With optB88-vdW, we obtain for Ir a unit-cell volume (4 atoms) of 58.18 Å³.
With PBE, we obtain for gamma-CuBr (No. 216) a unit cell volume of 187.5 Å³, a number of formula units Z of 4 and a volume per atom of 23.43 Å³.
Calculations on monoclinic Ge$_{5}$P$_{6}$ (No. 11) with HSE06 yield a volume of the unit cell (Z = 2) of 584.1 Å³.
Calculations on orthorhombic NaH$_{2}$N (No. 59) with r2SCAN yield a volume of the unit cell of 75.36 Å³ and a number of formula units Z of 2.